Calculated properties

With PET-OMAD-S (machine-learned potential), we obtain for GaAlS3 (R32) a lowest q = 0 optical phonon frequency ν_opt (minus sign if imaginary) of 96.88 cm-1, a linear CTE α_avg (300 K) of 9.583 ppm/°C, a Grüneisen constant γ at 300 K of 1.309, a heat capacity at constant pressure (300 K) of 111.80 J/(mol K) and an entropy at 298.15 K of 127.15 J/(mol K).

With r2SCAN+rVV10, we obtain for Si0.4N0.35H0.25 glass (2.564 g/cm3) (remark: a learned potential made the glass) a vibrational entropy at 300 K of 1.182 k_B per atom and a zero point energy EZP of 135 meV/atom.

Calculations on Nb2CuCS2 (P3m1) with PBEsol+DMFT yield a γel of 4.530 mJ/(mol K²).

With DFT-r2SCAN, we obtain for VRuRhGa (P4mm) a convex hull distance ΔE_hull of 72 meV/atom, an E_coh of 5.33 eV per atom, a density of states at the Fermi level of 0.63 per eV per atom, a band-structure Sommerfeld coefficient γ_band of 5.92 mJ/(mol K²) and a crystallographic density Dx of 9.97 g/cc.

With r2SCAN, harmonic, at constant volume, we obtain for BiSb7O19 (Pc) a lattice specific heat at 298 K in the harmonic approximation (r2SCAN) of 494 J/(mol K).

Calculations on Al2SiTe (I-42d) with r2SCAN, harmonic, at constant volume yield a lattice specific heat at 298 K in the harmonic approximation (r2SCAN) of 88.0 J/(mol K).

With DFT-r2SCAN, we obtain for NbCo2B2 (I4/mmm) a convex hull distance ΔE_hull of 16 meV/atom, an E_coh of 6.14 eV per atom, a density of states at the Fermi level of 0.54 per eV per atom, a band-structure Sommerfeld coefficient γ_band of 6.40 mJ/(mol K²) and a crystallographic density Dx of 8.09 g/cc.

Calculations on Mn2Ta2O7 (C2/m) with r2SCAN+U yield a heat capacity at constant volume (50 K) of 45 J/(mol K), a heat capacity at constant volume (100 K) of 107 J/(mol K), a heat capacity at constant volume (200 K) of 178 J/(mol K), a heat capacity at constant volume (298 K) of 213 J/(mol K), a heat capacity at constant volume (600 K) of 254 J/(mol K) and a heat capacity at constant volume (1000 K) of 266 J/(mol K).

Calculations on Fe15Co (Pm-3m) with DFT-r2SCAN yield a 50 K vibrational entropy of 16 J/(mol K), a 100 K vibrational entropy of 94 J/(mol K), a 200 K vibrational entropy of 275 J/(mol K), a 298 K vibrational entropy of 413 J/(mol K), a 600 K vibrational entropy of 678 J/(mol K) and a 1000 K vibrational entropy of 878 J/(mol K).

Calculations on YHfZr2P4 (P2/m) with DFT-r2SCAN yield a convex hull distance ΔE_hull of 56 meV/atom, an E_coh of 5.98 eV per atom, a density of states at the Fermi level of 0.40 per eV per atom, a band-structure Sommerfeld coefficient γ_band of 7.44 mJ/(mol K²), a crystallographic density Dx of 6.19 g/cc and a ΔHf (incl. SOC) of -1.551 eV per atom.

Calculations on Sr2CaPtO6 (P2_1/c) with DFT-r2SCAN yield a heat capacity at constant volume (50 K) of 43 J/(mol K), a heat capacity at constant volume (100 K) of 98 J/(mol K), a heat capacity at constant volume (200 K) of 170 J/(mol K), a heat capacity at constant volume (298 K) of 203 J/(mol K), a heat capacity at constant volume (600 K) of 236 J/(mol K) and a heat capacity at constant volume (1000 K) of 244 J/(mol K).

With PBEsol+DMFT, we obtain for the (1 1 0) face of MgTaRu2 (Fm-3m) (4.4 Å slab) a γel of 17.596 mJ/(mol K²).